Calculated properties

Crystal; Space group; Functional; Result
Br1 F2 Rb1; R3̄m; HSE; volume of the conventional unit cell (hexagonal axes, 12 atoms) 335.6 Å³
Cs1 Cu1 F6 Tl1; Imma; r²SCAN; "volume of the conventional unit cell 638.3 Å³; number of formula units Z 4"